{"compound": "chalcopyrite cadmium silicon diphosphide", "expt.": "Debye temperature = 282 K (chalcopyrite)", "method": "PBE+D3", "longitudinal speed of sound [km/s]": 5.79, "transverse speed of sound [km/s]": 3.13, "Debye temperature [K]": 374}